First-principles data

r2SCAN meta-GGA gives Y₂ZnTiO₆ [No. 14] a bulk over shear modulus of 2.32, a longitudinal sound speed of 7.18 km/s, a transverse sound speed of 3.76 km/s, a mean sound speed of 4.20 km/s, a Debye temperature of 556 K and a minimum lattice thermal conductivity of 1.6 W/(m K).
r2SCAN+U predicts that BiMnO₄ [No. 63] has an energy above hull of 186 meV/atom, a density of 6.25 g/cm³ and a formation energy with spin-orbit coupling of -1.273 eV/atom.
r2SCAN+U predicts that ZnCo(HPO₃)₂·5H₂O [No. 2] has a bulk modulus of 28 GPa.
DD-RSH-CAM predicts that the Na(Ga) defect in beta-Ga₂O₃ (site 4i at 0.34 0 0.19) has an emission width at 300 K (electron capture at charge -1) of 0.74 eV.
HSE06 hybrid DFT predicts that Ba₂MnNbO₆ [No. 62] has a sizes of the largest moments within atomic spheres (Mn) of 3.36 μB.
r2SCAN+rVV10 predicts that CaLa₅Se₈ [No. 82] has a mean Bader charge (Ca) of 1.50 e, a mean Bader charge (La) of 1.76 e and a mean Bader charge (Se) of -1.29 e.
PET-OMAD-S (machine-learned potential) gives LaPdGaAl [No. 160] a lowest optical phonon at the zone centre (negative if imaginary) of 80.97 cm⁻¹.
HSE06 hybrid DFT gives Tl2Cu2ZrSe4 [C2/m] a calculated band gap of 0.94 eV.
r2SCAN meta-GGA gives ZnSiN₂ [No. 166] (+1% uniaxial strain along [11-20], other dimensions held) an energy relative to the unstrained cell of 1.432 meV/atom and a uniaxial stress, positive in tension of 5.468 GPa.
r2SCAN meta-GGA gives PtCuIn [No. 129] an absorption of a small sphere in water (400 to 700 nm) of 24 μm²/μm³ and an absorption of a small sphere in water (700 to 1350 nm) of 2.0 μm²/μm³.
r2SCAN+rVV10 predicts that P-3m1 Zr5Te6(11-20) on R3m Sb2TeSe2(0001) has a shortest distance across of 2.82 Å.
r2SCAN meta-GGA gives ScTiSnC [P63mc] a mean interband ε2 from 800 to 2500 nm of 33.
HSE06 hybrid DFT gives Rb₂ZnPdF₆ [No. 225] a calculated band gap of 3.29 eV.
r2SCAN+SOC predicts that mobile electrons in HgCd₃O₄ [No. 31] (remark: The undoped crystal's own electrons and holes change the coefficient by 10 μV/K or more up to 10¹⁹ per cm³ at 300 K, up to 10¹⁹ at 600 K and up to 10¹⁹ at 900 K, and the second set's often at heavier doping and lower temperature too. Those values hang on the gap, and on giving electrons and holes the same relaxation time. r2SCAN usually makes a gap too narrow. HSE06 gives these bands a gap of 0.56 eV) has a Seebeck coefficient at 900 K (doping 1e+18 per cm³) of -67 μV/K, a Seebeck coefficient at 900 K (doping 1e+19 per cm³) of -72 μV/K and a Seebeck coefficient at 900 K (doping 1e+20 per cm³) of -80 μV/K.
r2SCAN+U predicts that the neutral Vac(V) defect in IrVO₅ [No. 62] (V-rich) has a formation energy of 9.93 eV.
r2SCAN+rVV10 gives Cs₂ThBrCl₅ [No. 107] a calculated band gap of 4.94 eV.
r2SCAN meta-GGA predicts that Y₂Ru₂Ga [No. 71] has a formation energy of -0.50 eV per atom.
HSE06 hybrid DFT predicts that Li₂NdPmSe₄ [No. 10] (remark: 4f levels left out) has a calculated band gap of 2.13 eV.
r2SCAN meta-GGA predicts that TaRuSi [Ima2] has a mean Bader charge (Ta) of 1.34 e, a mean Bader charge (Ru) of -0.89 e and a mean Bader charge (Si) of -0.44 e.
r2SCAN meta-GGA predicts that Au2Sn [I4/mmm] has a volume of 20.1 Å³ per atom.
r2SCAN meta-GGA predicts that Na2B29 [Imm2] has a permittivity at 633 nm (ε1) of 7.6 and a permittivity at 633 nm (ε2) of 2.9.
HSE06 hybrid DFT gives NdCoB₅O₁₀ [No. 14] (remark: 4f moments left out) a sizes of the largest moments within atomic spheres (Co) of 2.64 μB.
r2SCAN meta-GGA predicts that K2PdAs2 [Cmcm] has a lattice thermal conductivity in its best direction at 300 K by the Boltzmann equation in r2SCAN of 1.01 W/(m K).
r2SCAN meta-GGA predicts that In2TiO5 [Cmcm] has a mean Bader basin volume (In) of 12.4 Å³, a mean Bader basin volume (Ti) of 7.3 Å³ and a mean Bader basin volume (O) of 14.9 Å³.
r2SCAN meta-GGA predicts that the neutral V(Cr) defect in TaWCr₂ [No. 225] (32-atom cell) has a mean outward shift of the defect site's first shell of neighbours of -0.051 Å and a largest shift of a host atom of 0.109 Å.
r2SCAN meta-GGA predicts that Ti2PdAl8 [P4/mmm] has a mean Bader basin volume (Ti) of 12.3 Å³, a mean Bader basin volume (Pd) of 32.4 Å³ and a mean Bader basin volume (Al) of 14.8 Å³.
r2SCAN meta-GGA predicts that CsRbRuO₄ [No. 11] has a largest spin moment within a sphere of 0.79 μB.
r2SCAN meta-GGA gives Na₄Ag₂AsP [No. 38] a rms displacement at 298 K (As, a) of 0.117 Å, a rms displacement at 298 K (As, b) of 0.127 Å, a rms displacement at 298 K (As, c) of 0.098 Å, a rms displacement at 298 K (P, a) of 0.119 Å, a rms displacement at 298 K (P, b) of 0.133 Å and a rms displacement at 298 K (P, c) of 0.099 Å.
r2SCAN meta-GGA gives Sc₃Fe [No. 62] a resistivity times mean free path along worst axis of 72.0 ×10⁻¹⁶ Ω m².
PET-OMat-S (machine-learned potential) gives Ni₇Al [No. 139] (+1.5% biaxial strain in the (100) plane) an energy relative to the unstrained cell of 3.284 meV/atom and a mean in-plane stress, positive in tension of 3.058 GPa.
r2SCAN+SOC predicts that mobile electrons in Cu₂MgSiSe₃S [No. 8] has a highest power factor over relaxation time (with a coefficient of at least 100 microvolt per K, 300 K) of 1.7 ×10¹⁰ W/(m K² s) and a highest power factor over relaxation time (with a coefficient of at least 100 microvolt per K, 600 K) of 4.7 ×10¹⁰ W/(m K² s).
r2SCAN meta-GGA predicts that Ce4Rh12Si [Im-3m] has an absorption of a small sphere in water (400 to 700 nm) of 11 μm²/μm³ and an absorption of a small sphere in water (700 to 1350 nm) of 5.1 μm²/μm³.